Calculated properties

formula, space group, system, method, remark, result
monoclinic As2Se3, C2/m, "Ti at the As position (Ti_As) (3-fold site), 1 in every 12 substituted", BEEF-vdW, -, substitution energy E_sub -1.94 eV
tetragonal GeSiC(100) slab, I4_1md, d_slab = 10.0 Å, PET-OMat-S (machine-learned potential), -, surface energy σ 0.97 J/m2
hexagonal Mg2Mn(CN2)3, P6_3/mcm, -, r²SCAN, -, G-modulus 32 GPa; tensile modulus 88 GPa
Hf3SiO8, I-42m, -, HSE, -, computed lowest direct band-gap energy E_dir 6.562 eV
tetragonal HfTaVO6, P4_2nm, at T = 600 K, r²SCAN+U, -, force from third-order IFCs as % of that from second-order IFCs at classical thermal displacements 20; percentage contribution of four-phonon processes to the scattering of heat-carrying phonons 11; percent of lattice heat conduction due to interband phonon tunneling 18
tetragonal Y2Rh5Zn2Sb, P4/mbm, -, r²SCAN, -, "ε″ (interband, 0.5 eV) 47; ε″ (interband, 0.75 eV) 37; ε″ (interband, 1 eV) 38; ε″ (interband, 1.25 eV) 34; ε″ (interband, 1.5 eV) 27; ε″ (interband, 2 eV) 19"
tetragonal Sr2PdPt3Al4, P-4m2, -, r²SCAN, -, "temperature coefficient of resistivity at room temperature 0.36 % per K; 77 K resistivity 4.5 μΩ cm; ρ_wire (8 nm, 300 K, best of three axes) 32 μΩ cm; electronic mean free path λ at room temperature weighted by contribution to the current 7.2 nm; Drude scattering time τ at room temperature 9.8 fs; electronic contribution to the thermal conductivity at room temperature (Wiedemann–Franz law) 31 W/(m K)"
monoclinic RbTlO, C2/m, -, r²SCAN+rVV10, -, oxygen 2p occupation number per atom 5.0; normalized first moment of the occupied O 2p projected density of states about the VBM -1.87 eV
Ba2Pd2Zn3, C2/m, -, r²SCAN, -, barium 5p occupation number per atom 6.0; EF-referenced center of mass of the occupied Ba 5p partial DOS -14.06 eV; palladium 4d occupation number per atom 9.6; EF-referenced center of mass of the occupied Pd 4d partial DOS -3.02 eV; zinc 3d occupation number per atom 10; EF-referenced center of mass of the occupied Zn 3d partial DOS -7.28 eV
monoclinic PbSe2O5, P2_1/c, -, r²SCAN, -, average self-force constant of Pb 78 N/m; average self-force constant of Se 516 N/m; average self-force constant of O 209 N/m
orthorhombic K2PtO2, Cmc2_1, -, r²SCAN, -, shortest Pt–O distance 2.06 Å; shortest K–O distance 2.63 Å
monoclinic RaTi(PO4)2, C2/m, -, r²SCAN, -, mh* along b 1.3 m_e; hole effective mass along [10−1] 3.6 m_e; effective mass of holes at an angle of 3° to [101] 15 m_e
Cs5LiFe2F12, R-3m, -, r²SCAN+U shifted to the HSE06 gap, -, photon energy at which the direct absorption coefficient reaches 1 μm⁻¹ 5.37 eV; computed optical absorption onset relative to Eg 0.02 eV; photon energy at which the direct absorption coefficient reaches 10 μm⁻¹ 6.44 eV; coefficient of direct absorption for 589 nm light 0.00 per μm; theoretical maximum power conversion efficiency of a 0.5 μm thick solar cell from direct absorption 0.0 %
monoclinic ZrOSCl6, P2_1/c, -, r²SCAN + spin-orbit coupling, -, band gap Eg including spin-orbit coupling (r2SCAN) 3.53 eV
monoclinic LaSc3(BO3)4, C2/c, at T = 600 K, r²SCAN, -, a-axis κph within one 100 nm crystallite 1.8 W/(m K); phonon thermal conductivity in the b direction inside one 100 nm grain 2.2 W/(m K); lattice thermal conductivity along the c axis within a single 100 nm grain 1.6 W/(m K)
hexagonal Sb2Te, P-3m1, electrons, r²SCAN + spin-orbit coupling, "The undoped crystal's own electrons and holes change the coefficient by 10 μV/K or more up to 10¹⁹ per cm³ at 300 K, up to 10²⁰ at 600 K and up to 10²⁰ at 900 K, and the second set's often at heavier doping and lower temperature too. Those values, of which some even have their sign reversed, hang on the gap, and on giving electrons and holes the same relaxation time. r2SCAN usually makes a gap too narrow", "Seebeck coefficient (1e+18 cm⁻³ doping, 600 K) 11 uV/K; Seebeck coefficient (1e+19 cm⁻³ doping, 600 K) -12 uV/K; Seebeck coefficient (1e+20 cm⁻³ doping, 600 K) -150 uV/K; Seebeck coefficient (1e+21 cm⁻³ doping, 600 K) -78 uV/K"